{"compound": "Fe6 Ga6 Mn1", "space_group": "Immm", "method": "r²SCAN", "shear modulus G [GPa]": 69, "Young's modulus [GPa]": 177}
{"compound": "Mn2AsP", "space_group": "P-6m2", "method": "r²SCAN", "shear modulus G [GPa]": 54.2, "Young's modulus [GPa]": 131, "Poisson ratio (ν)": 0.21, "ρ [g/cm³]": 5.74, "incompressibility K [GPa]": 73.5, "universal anisotropy": 0.31}
{"compound": "Co1 Fe3", "space_group": "Imma", "method": "r²SCAN", "shear modulus G [GPa]": 99.3, "Young's modulus [GPa]": 255, "Poisson ratio (ν)": 0.28, "ρ [g/cm³]": 8.19, "incompressibility K [GPa]": 195, "universal anisotropy": 0.53}
{"compound": "Fe4S5", "space_group": "P4/n", "method": "r²SCAN+rVV10", "shear modulus G [GPa]": 16.0, "Young's modulus [GPa]": 39.6, "Poisson ratio (ν)": 0.24, "ρ [g/cm³]": 3.52, "incompressibility K [GPa]": 22.5, "universal anisotropy": 1.3}
{"compound": "N3 Zr4", "space_group": "C2/m", "method": "r²SCAN", "shear modulus G [GPa]": 111, "Young's modulus [GPa]": 283, "Poisson ratio (ν)": 0.28, "ρ [g/cm³]": 6.97, "incompressibility K [GPa]": 209, "universal anisotropy": 0.05}
{"compound": "Ca3 Ge1", "space_group": "Pm-3m", "method": "r²SCAN", "shear modulus G [GPa]": 33, "Young's modulus [GPa]": 75}
{"compound": "C10H6Br4Cl2CoN2", "space_group": "P-4b2", "method": "r²SCAN+rVV10", "shear modulus G [GPa]": 11.0, "Young's modulus [GPa]": 27.7, "Poisson ratio (ν)": 0.26, "ρ [g/cm³]": 2.89, "incompressibility K [GPa]": 19.0, "universal anisotropy": 0.44}
{"compound": "Ir1 P2 Zr6", "space_group": "P-62m", "method": "r²SCAN", "shear modulus G [GPa]": 66.4, "Young's modulus [GPa]": 172, "Poisson ratio (ν)": 0.30, "ρ [g/cm³]": 7.68, "incompressibility K [GPa]": 140, "universal anisotropy": 0.24}
{"compound": "Ca1 Co2 N2 Y1", "space_group": "P-4m2", "method": "r²SCAN", "shear modulus G [GPa]": 70, "Young's modulus [GPa]": 178}
{"compound": "Pd2 Se1", "space_group": "C2/c", "method": "r²SCAN", "shear modulus G [GPa]": 28.0, "Young's modulus [GPa]": 78.3, "Poisson ratio (ν)": 0.40, "ρ [g/cm³]": 9.78, "incompressibility K [GPa]": 126, "universal anisotropy": 3.9}
{"compound": "Cl5 K1 Sn2", "space_group": "I4/mcm", "method": "r²SCAN+rVV10", "shear modulus G [GPa]": 11.1, "Young's modulus [GPa]": 27.7, "Poisson ratio (ν)": 0.25, "ρ [g/cm³]": 3.50, "incompressibility K [GPa]": 17.7, "universal anisotropy": 0.24}
{"compound": "AgMoO2(PO4)", "space_group": "P21/c", "method": "r²SCAN", "shear modulus G [GPa]": 31.6, "Young's modulus [GPa]": 82.8, "Poisson ratio (ν)": 0.31, "ρ [g/cm³]": 4.81, "incompressibility K [GPa]": 68.3, "universal anisotropy": 1.8}
{"compound": "F7 Mo1 N1 O1", "space_group": "P1", "method": "r²SCAN+rVV10", "shear modulus G [GPa]": 11, "Young's modulus [GPa]": 27}
{"compound": "Cu1 Sr2 Zn7", "space_group": "P-4m2", "method": "r²SCAN", "shear modulus G [GPa]": 18.7, "Young's modulus [GPa]": 50.5, "Poisson ratio (ν)": 0.35, "ρ [g/cm³]": 5.86, "incompressibility K [GPa]": 57.4, "universal anisotropy": 1.0}
{"compound": "C13H9CdN5S5", "space_group": "P-1", "method": "r²SCAN+rVV10", "shear modulus G [GPa]": 4.0, "Young's modulus [GPa]": 10.7, "Poisson ratio (ν)": 0.34, "ρ [g/cm³]": 1.88, "incompressibility K [GPa]": 9.7, "universal anisotropy": 3.7}
{"compound": "Al1 In1 O3", "space_group": "Pnma", "method": "r²SCAN", "shear modulus G [GPa]": 118, "Young's modulus [GPa]": 300}